Calculated properties

- tetragonal YSi2(001)/tetragonal InGaP2(001) [zincblende (100)] interface: r²SCAN+rVV10 smallest cross-interface atomic separation 2.51 Å, dipole potential step across the interface -0.29 eV
- Mg5In6Bi [Immm]: r2SCAN meta-GGA density of states at the Fermi level with spin-orbit coupling 0.40 per eV per atom
- non-crystalline Te50Ga30Ge14As6: r²SCAN+rVV10 (remark: a learned potential made the glass; this method failed its lab check; its conductivities tend to be low) thermal conductivity (Allen-Feldman, 600 K) 0.167 W/(m·K)
- RaSr2Hg6As6 [P-31m, No. 162]: r2SCAN meta-GGA cell volume per atom 27.4 Å³ per atom
- Sn4TeS7 [P3m1, No. 156], -1.5% equibiaxial strain in (0001): HISS calculated smallest direct gap 1.673 eV, reciprocal of the direction-averaged inverse hole effective mass 0.484 m_e
- inverse spinel NiFe2O4 [Imma]: HSE06 hybrid DFT spin moment per Ni atom 1.67 μB, spin moment per Fe atom 4.00 μB; vs experiment: NiFe2O4 (Fd-3m): ordered moment = 4.73 μB (for Fe, octahedral site, neutron diffraction); NiFe2O4 (inverse spinel, Fd-3m): ordered moment = 2.22 μB (for Ni, octahedral B site, neutron diffraction)
- HgCd4Ga2Se8 [I-4m2, No. 119]: r²SCAN+rVV10 density 5.84 g/cm^3, energy above the convex hull of competing phases 27 meV/atom, cohesive energy 2.89 eV atom⁻¹
- La2AgSi3 [Imm2]: r2SCAN meta-GGA principal EFG component Vzz at the Ag site 11.7 ×10²¹ V/m², EFG asymmetry parameter η at the Ag site 0.16
- ReCo2 [Fd-3m], (331) surface: r2SCAN meta-GGA workfunction 4.47 eV
- tetragonal rutile stannic oxide: r2SCAN meta-GGA lowest ω_opt(Γ) (< 0 if imaginary) 118.3 cm^-1, κl,avg (300 K) 45.17 W/(m·K), in-plane (⊥ c) lattice thermal conductivity at 300 K 37.86 W/(m·K), c-axis lattice thermal conductivity at 300 K 59.80 W/(m·K), average lattice thermal conductivity of the isotopically pure crystal at 300 K 47.83 W/(m·K); vs experiment: thermal conductivity = 30.3 W/(m K) (ceramic, 311 K, 98% SnO2, bulk density 6.62 g/cm3), thermal conductivity = 55 W/(m K) (rutile, in the basal plane), thermal conductivity = 51.4 W/(m K) (tetragonal, single crystal, along c, 298 K, laser flash)
- Hg2Cd2ZnTe5 [I-4m2, No. 119]: r²SCAN+rVV10 and r²SCAN (remark: signs depend on the cell's orientation) piezoelectric stress constant (e15) -0.07 C/m2, piezoelectric stress constant (e31) -0.07 C/m2
- Gd2VO5 [C2/c, No. 15]: r²SCAN+U density 6.34 g/cm^3, energy above the convex hull of competing phases 64 meV/atom
- Au6Al2Ge [C2/m, No. 12]: r2SCAN meta-GGA ρ × λ (worst axis) 20.8 ×10⁻¹⁶ Ω m²
- RuAgF6 [P-31c, No. 163]: DFT (PBEsol) cell volume per atom 15.0 Å³ per atom
- orthorhombic PbBr2(001) deposited on monoclinic Te2O5(100): r²SCAN+rVV10 with HSE06 band edges VBO (film relative to the substrate) 2.05 eV, CBO (film relative to the substrate) 2.23 eV
- BaCaPd8B2 [P6/mmm, No. 191]: r2SCAN meta-GGA ⟨q_Bader⟩(Ba) 1.26 e, ⟨q_Bader⟩(Ca) 1.44 e, ⟨q_Bader⟩(Pd) -0.38 e, ⟨q_Bader⟩(B) 0.16 e
- Rh3CuZn4 [I4/mmm, No. 139]: r2SCAN meta-GGA Fermi-level DOS projected onto Rh 4d orbitals (per eV per Rh atom) 0.37, Fermi-level DOS projected onto Cu 3d orbitals (per eV per Cu atom) 0.035, Fermi-level DOS projected onto Zn 3d orbitals (per eV per Zn atom) 0.014
- K5CuO2Te [P4/mmm]: r2SCAN meta-GGA ΔHf -1.24 eV atom⁻¹
- Rb6Si10O23 [Amm2, No. 38]: r2SCAN meta-GGA G-modulus 30.7 GPa, Young modulus 73.3 GPa, Poisson's ratio σ 0.20, density 3.14 g/cm^3, B 39.8 GPa, universal anisotropy 0.45
- Al2Te2ClI [P1, No. 1]: GW (G0W0 from PBEsol) calculated energy band gap 3.08 eV
- Fr2LiAs [Cmcm, No. 63]: r²SCAN+rVV10 hole eff. mass (a direction) 1.6 m_e, hole effective mass along the c axis 2.2 m_e, hole effective mass along [010] 5.0 m_e
- TlWH2Cl8 [P-1]: r²SCAN+U+rVV10 magnetization 0.042 T
- Ag7SbTe6 [R3, No. 146]: r²SCAN+rVV10 density of states at the Fermi level with spin-orbit coupling 0.50 per eV per atom
- Cu(001) on β-gallia-structured Al2O3(100): r²SCAN+rVV10 equilibrium interface separation deq 2.47 Å
- Y3AlO6 [Cmc21], N on O's site, site 4a at 0 0.45 0.71: r²SCAN with HSE06 band edges unpaired-electron count n_unp at a net charge of +2 1, unpaired-electron count n_unp at a net charge of +1 0.00, unpaired-electron count n_unp at a net charge of 0 1, unpaired-electron count n_unp at a net charge of -1 0.00
- InGa3Sb2As2 [R3m, No. 160], under 8 GPa pressure: DFT (PBEsol) cell volume per atom 24.2 Å³ per atom
- Ca3ZrNb2N6 [C2/m]: r2SCAN meta-GGA ΔHf -1.50 eV atom⁻¹
- double perovskite Ba2YbTaO6: r²SCAN, corrected for spin-orbit coupling ΔHf -3.39 eV atom⁻¹
- cubic Y2O3 [Ia-3], Ca on Y's site next to N on O's site: r2SCAN meta-GGA trap level Et − Ev (3+/2+) 0.49 eV, trap level Et − Ev (2+/+) 1.28 eV, trap level Et − Ev (+/-) 1.31 eV, trap level Et − Ev (-/2-) 2.30 eV
- NaBaAsS3 [P2_1/c, No. 14]: HSE06 hybrid DFT calculated min. direct gap 2.68 eV, calculated E_gap with SO coupling 2.68 eV
- FePd2 [I4/mmm, No. 139]: r2SCAN meta-GGA unscreened intraband plasma energy 6.80 eV, lowest principal unscreened plasma frequency 5.89 eV, lowest bulk plasmon energy 8.40 eV, plasmonic FOM (−Re ε/Im ε) at 633 nm 0.46, solar absorptance αs (opaque) 32 %, T_lum (film thickness 10 nm) 21 %
- LaCoIr2Al4 [R-3m, No. 166]: r2SCAN meta-GGA number of 5d electrons per lanthanum atom in filled states 2.2, normalized first moment of the occupied La 5d projected density of states about EF -1.74 eV, number of 4f electrons per lanthanum atom in filled states 0.1, normalized first moment of the occupied La 4f projected density of states about EF -1.41 eV, number of 3d electrons per cobalt atom in filled states 8.1, normalized first moment of the occupied Co 3d projected density of states about EF -1.73 eV